DFT results

formula  symmetry  case  theory  remark  calculated VBM–CBM gap [eV]  measured
KGe3TaO9  P-6c2, No. 188  -  HSE  -  5.56  -
calcium pyroniobate  P-1, No. 2  -  r²SCAN  -  4.61  Ca2Nb2O7 (phase not stated): band gap 4.3 eV (powder)
Sr2HoNbO6  Fm-3m, No. 225  -  DD-r2SCANH  4f levels left out  5.51  -
Ba2LaTaO6  R-3, No. 148  -  HSE  -  5.19  -
TiPdSi2  P4/mmm  +1% biaxial strain in the (001) plane  GGA-PBEsol  -  0.00  -
CH4O7P2Pu  P-1, No. 2  -  HSE  -  3.28  -
SrCd2As2  P-3m1, No. 164  -  evGW0  -  1.04  -
CaCd3ZnTe5  R3m, No. 160  -  HSE  -  1.74  -
Tl2Mn2AsS6  C2/m  -  HSE  -  0.00  -
CClN  Pmmn, No. 59  at a pressure of 4.5 GPa  HSE06+D3  -  6.49  -
Fe3Cu4Ga  P4/mmm, No. 123  cell parameters taken from Fe3Co4Ga  HISS  -  0.00  -
Ir2CoZn(100) surface  I-4m2, No. 119  5.5 Å thick film  PBEsol+DMFT  -  0.00  -